At the HSE06+SOC level, holes in PbF2 (space group Fm-3m) shows a highest power factor over relaxation time (300 K) of 46 ×10¹⁰ W/(m K² s), a highest power factor over relaxation time (600 K) of 65 ×10¹⁰ W/(m K² s) and a highest power factor over relaxation time (900 K) of 73 ×10¹⁰ W/(m K² s).